{"compound": "Bi₂SSeCl₂", "space_group": "Cm", "method": "HSE06+D3(BJ)", "conventional cell volume (12 atoms) [Å³]": 331.0}